DFT results

C₁₀H₁₀N₁₂O₂Zn (P2₁/c) by r²SCAN+rVV10 => number of electrons in occupied 3d states per Zn atom 10, normalized first moment of the occupied Zn 3d projected density of states about the VBM -4.15 eV, number of electrons in occupied 2p states per C atom 2.6, normalized first moment of the occupied C 2p projected density of states about the VBM -5.54 eV, number of electrons in occupied 2p states per O atom 5.1, normalized first moment of the occupied O 2p projected density of states about the VBM -3.89 eV
Y₈AgGe₅ (I-4) by r²SCAN => electronic DOS at the Fermi energy 0.51 per eV per atom
(111) pyrite-type nickel diphosphide surface, spin-restricted by DFT-LDA => surface formation energy 1.6 J/m2
CoPd₂ (C2/m) by r²SCAN+SOC => magnetization due to electron spin 0.77 T